Computed values

Q: What does r²SCAN give for the F_O-Zn_Sn complex in rutile tin dioxide (P4_2/mnm, no. 136)?
A: The transition level above valence band (0/-1) is 0.26 eV.

Task: estimate the HSE06 result for Hf_Ba in tetragonal Ba2HfTiO6 (P4mm, no. 99) (remark: further charges may be stable).
Answer: transition level above valence band (+2/+1) 3.63 eV and transition level below conduction band (+2/+1) 0.42 eV

Q: What does r2SCAN with HSE06 band edges give for Hf_Li in monoclinic lithium hafnate (C2/c, no. 15) (4e (0, 0.24, 0.25)) (remark: further charges may be stable)?
A: The transition level above valence band (+3/+1) is 4.94 eV and the transition level below conduction band (+3/+1) is 1.07 eV.

Task: estimate the r2SCAN with HSE06 band edges result for Al_Zr in monoclinic Ca2Zr3O8 (C2/m, no. 12) (on the 2a site, fractional coordinates 0, 0, 0) (remark: further charges may be stable).
Answer: transition level above valence band (0/-1) 1.53 eV and transition level below conduction band (0/-1) 3.86 eV

Task: estimate the PBE0 result for the C_N-H_i complex in orthorhombic disilicon dinitride oxide (Cmc2_1, no. 36) (remark: C_N–H_i(-2) is lower with its parts further apart).
Answer: transition level above valence band (0/-2) 5.92 eV

Q: What does HSE06 give for Nb on V's site in V2O5 (Pnma) (site 4c at 0.37 0.25 0.02)?
A: The transition level above valence band (+2/0) is 1.26 eV and the transition level below conduction band (+2/0) is 2.30 eV.

Q: What does r2SCAN+rVV10 with HSE06 band edges give for Mg_Si in tetragonal Ag2MgSiTe4 (I-42m, no. 121)?
A: The transition level above valence band (0/-1) is 0.18 eV, the transition level below conduction band (0/-1) is 1.24 eV, the transition level above valence band (-1/-2) is 0.51 eV and the transition level below conduction band (-1/-2) is 0.91 eV.

Q: What does r2SCAN with HSE06 band edges give for Mo_i in cubic cadmium sulfide (F-43m, no. 216) (remark: further charges may be stable)?
A: The transition level above valence band (+2/+1) is 1.45 eV and the transition level below conduction band (+2/+1) is 0.66 eV.